Compound, Space group, Method, Result
Ca2AlNbO6, "Fm-3m, #225", DFT-HSE06, unit cell volume (Z = 4) 448.6 Å³
2H-AlP, -, MACE-MPA-0 (machine-learned potential), unit cell volume 83.18 Å³; number of formula units Z 2
K2SmHoTe4, "P2/m, #10", r2SCAN+rVV10, unit cell volume (Z = 1) 282.1 Å³; volume per atom 35.26 Å³
TaGe, F-43m, r2SCAN+rVV10, unit cell volume (8 atoms) 196.1 Å³
Hg3Be2S5, "R3m, #160", DFT-r2SCAN, "unit cell volume (hexagonal axes, Z = 3) 630.7 Å³"
TaRh2Ga, "P4/mmm, #123", PET-MAD-S 1.6 (machine-learned potential), unit cell volume (4 atoms) 58.36 Å³
ordered Mg0.25Hg0.75S, "Pm, #6", MACE-MPA-0 (machine-learned potential), unit cell volume (8 atoms) 209.1 Å³
Hf2Ir2Co2InAl, "P-4m2, #115", PET-OMat-S (machine-learned potential), unit cell volume 125.7 Å³; number of atoms in the cell 8; volume per atom 15.71 Å³
Ba2MnNbO6, "I4/mmm, #139", r2SCAN+U+rVV10, unit cell volume 266.2 Å³; number of formula units Z 2; volume per atom 13.31 Å³
YIr3Si2, "Imma, #74", DFT-r2SCAN, unit cell volume (24 atoms) 383.3 Å³; volume per atom 15.97 Å³
Sc3Pt2Ga4, "C2/m, #12", DFT-r2SCAN, unit cell volume 310.0 Å³; number of formula units Z 2; volume per atom 17.22 Å³
CdSb2S4, "C2/m, #12", DFT-HSE06, unit cell volume (28 atoms) 749.3 Å³
ScZn2Ge, "P4/mmm, #123", SevenNet-0 (machine-learned potential), unit cell volume 67.72 Å³; number of formula units Z 1; volume per atom 16.93 Å³
Mg3SSe2, Immm, WC, unit cell volume 237.0 Å³; number of formula units Z 2
Ga2O3, "R3m, #160", optB88-vdW, unit cell volume (hexagonal axes) 160.5 Å³; number of atoms in the cell 15
SbNOF6, "R3, #146", r2SCAN+rVV10, "unit cell volume (hexagonal axes, 27 atoms) 354.0 Å³"